SrCo12B6 (space group R-3m) / r²SCAN / ρλ along the worst axis 30.2 ×10⁻¹⁶ Ω m² / spin polarization P of the electric current 82 %
GaAs0.5625P0.1875Sb0.25/Ge, coherently strained to (110)-oriented Ge / HSE06+SOC (remark: this method failed a lab check: barrier for electrons) / electron barrier from GaAs0.5625P0.1875Sb0.25 into Ge -0.122 eV
C17H17BrN2 (space group P-1, no. 2) / r2SCAN+rVV10 / conduction-band density-of-states effective mass 5.4 m0 / 300 K effective density of conduction-band states N_C 3.2e+20 cm⁻³ / energy offset of the second conduction band from the first 0.00 eV / effective mass (holes) 15 m0 / valence band DOS mass 8.2 m0 / effective density of states in the valence band at room temperature 5.9e+20 cm⁻³
SrLiSb(101) surface (space group Pnma, no. 62), Li termination above Sb, from the bulk band edges / HSE06 / E_vac − E_VBM 3.8 eV
dolomite CaMg(CO3)2 (space group R-3), Mg vacancy, in the growth that favours it most / r2SCAN with HSE06 band edges (remark: further charges may be stable) / formation energy with the Fermi level at midgap 0.43 eV
TaO (space group R-3m, no. 166) / r²SCAN / lowest optical-branch frequency at the BZ center (negative for an imaginary mode) 190.2 cm⁻¹
WSi2/Si(001) interface, with O segregation / r²SCAN / specific interfacial energy 1.11 J m⁻²
Ga0.375Al0.625N/Ga0.0625Al0.9375N, coherently strained to (10−10)-oriented Ga0.0625Al0.9375N / HSE06+SOC / electron barrier from Ga0.375Al0.625N into Ga0.0625Al0.9375N 0.427 eV / calculated energy gap of Ga0.375Al0.625N 4.694 eV / calculated energy gap of Ga0.0625Al0.9375N 5.442 eV
PuRbH2Cl8 (space group P-1, no. 2) / r2SCAN+rVV10 / valence band DOS mass 3.8 m0 / effective density of states in the valence band at room temperature 1.9e+20 cm⁻³ / spacing between the uppermost valence band and the next one of like spin 0.06 eV / absolute energy difference between the majority- and minority-spin VBMs 0.21 eV
Sc2Zn3In3 (space group Pmmm) / r²SCAN / number of electrons in occupied 3d states per Sc atom 2.2 / barycentre of the filled part of the Sc 3d band referenced to the Fermi energy -1.48 eV / number of electrons in occupied 3d states per Zn atom 10 / barycentre of the filled part of the Zn 3d band referenced to the Fermi energy -7.29 eV / number of electrons in occupied 5s states per In atom 1.3 / barycentre of the filled part of the In 5s band referenced to the Fermi energy -5.79 eV
V4Ba3O13 (space group C2/c, no. 15) / HSE06 / calculated lowest direct bandgap 4.62 eV / bandgap calculated with spin–orbit coupling (SOC) 4.57 eV
SnGe2Te2Se (space group Cmc2_1, no. 36) / r2SCAN+rVV10 / Ge–Se nearest-neighbor distance 2.52 angstrom / Ge–Te nearest-neighbor distance 2.73 angstrom / Sn–Se nearest-neighbor distance 2.85 angstrom